Computed values

[Stillinger-Weber (force field)] HgZnSeTe in P3m1: volume of the conventional unit cell = 110.8 Å³, number of atoms in the cell = 4
[r2SCAN+U] MnSe2O5 in No. 15: volume of the conventional unit cell = 456.0 Å³, number of formula units Z = 4
[GGA-PBEsol] La3Si2C2 in No. 139: volume of the conventional unit cell = 289.8 Å³, number of atoms in the cell = 14, volume per atom = 20.70 Å³
[MACE-MPA-0 (machine-learned potential)] MnS (manganous sulfide) in No. 36: volume of the conventional unit cell (8 atoms) = 184.2 Å³
[vdW-DF-cx] IrNb in No. 123: volume of the conventional unit cell (Z = 1) = 31.26 Å³
[r2SCAN+rVV10] Na3Ac2BiS6 in C2/m: volume of the conventional unit cell = 619.0 Å³, number of formula units Z = 2
[GFN1-xTB (tight binding)] AlGa3In2P6 in No. 5: volume of the conventional unit cell = 556.9 Å³, number of formula units Z = 2
[PBEsol+D4] Cs3SO4F in No. 215: volume of the conventional unit cell (9 atoms) = 200.6 Å³
[PET-OMAD-S+D3(BJ) (machine-learned potential)] Na3Ba2CaSb2Bi in No. 38: volume of the conventional unit cell = 548.6 Å³, number of formula units Z = 2, volume per atom = 30.48 Å³
[PBE+U] Eu2BaSiO5 in No. 140: volume of the conventional unit cell (36 atoms) = 550.1 Å³
[r2SCAN+D3(BJ)] NbSn2Se6 in C2/m: volume of the conventional unit cell = 456.4 Å³, number of formula units Z = 2
[HSE] HfZr2SiC4 in P3m1: volume of the conventional unit cell (Z = 1) = 117.6 Å³
[r2SCAN+rVV10] Sn5I12 in P312: volume of the conventional unit cell (17 atoms) = 698.5 Å³, volume per atom = 41.09 Å³
[GGA-PBEsol] VSiSb in No. 129: volume of the conventional unit cell = 96.14 Å³, number of atoms in the cell = 6
[GGA-PBEsol] CsCl-type TiRh: volume of the conventional unit cell = 29.11 Å³, number of atoms in the cell = 2
[GGA-PBEsol] BaCaTe2 in P4/mmm: volume of the conventional unit cell (4 atoms) = 148.3 Å³, volume per atom = 37.08 Å³
[r²SCAN] MgSrSF2 in No. 99: volume of the conventional unit cell = 86.94 Å³, number of atoms in the cell = 5, volume per atom = 17.39 Å³
[HSE] Zn3Mg3S2Te2Se2 in No. 8: volume of the conventional unit cell (Z = 2) = 613.4 Å³, volume per atom = 25.56 Å³
[GGA-PBEsol] ZrHfSrBaO6 in No. 47: volume of the conventional unit cell = 142.3 Å³, number of atoms in the cell = 10
[HSE] Mg5STe4 in I-4m2: volume of the conventional unit cell = 623.4 Å³, number of atoms in the cell = 20
[HSE] IrPTe in No. 198: volume of the conventional unit cell (Z = 4) = 219.0 Å³
[GGA-PBE] ordered NiGe0.5Si0.5 in No. 26: volume of the conventional unit cell = 103.8 Å³, number of atoms in the cell = 8
[r²SCAN] NaPO3 (sodium metaphosphate) in No. 62: volume of the conventional unit cell (Z = 12) = 799.2 Å³
[r²SCAN] Sn4Ge2PbSi in Cm: volume of the conventional unit cell (Z = 2) = 489.5 Å³
[r²SCAN] ScInPbBr6 in P312: volume of the conventional unit cell (9 atoms) = 328.0 Å³, volume per atom = 36.44 Å³
[MACE-MPA-0 (machine-learned potential)] HfMoS5 in I4mm: volume of the conventional unit cell (Z = 2) = 502.9 Å³, volume per atom = 35.92 Å³
[r2SCAN-L] Al6AgSr in No. 123: volume of the conventional unit cell (8 atoms) = 165.0 Å³
[PET-OMat-S (machine-learned potential)] NiCo2MnB2 in No. 8: volume of the conventional unit cell (Z = 2) = 106.5 Å³
[r²SCAN] CaP (calcium monophosphide) in No. 189: volume of the conventional unit cell = 289.1 Å³, number of atoms in the cell = 12
[GGA-PBE] GaP in R-3m: volume of the conventional unit cell (hexagonal axes, 12 atoms) = 251.9 Å³, volume per atom = 20.99 Å³
[r²SCAN] ScGeO in P4/nmm: volume of the conventional unit cell (6 atoms) = 85.65 Å³
[r2SCAN+rVV10] Y3NiIn2Ga3 in P-62m: volume of the conventional unit cell = 188.1 Å³, number of formula units Z = 1